Computed values

CoSbSe (Pmn21), (101)-oriented surface / DFT-r2SCAN / adsorption energy of whole H2 in r2SCAN: -0.36 eV
2H-ZnS, (10-10)-oriented surface / DFT-r2SCAN / adsorption energy of whole H2 in r2SCAN: -0.07 eV
zinc-blende AlP (F-43m), (110) surface / DFT-r2SCAN / adsorption energy of whole H2 in r2SCAN: -0.08 eV